Calculated properties

| formula | symmetry | method | result |
|---|---|---|---|
| Li₄Ta₃NbO₁₂ | No. 146 | MACE-MPA-0 (machine-learned potential) | unit cell volume (hexagonal axes) 654.7 Å³; number of formula units Z 3 |
| Zn₂InN | No. 166 | DFT (PBEsol) | unit cell volume (hexagonal axes) 176.8 Å³; number of atoms in the cell 12 |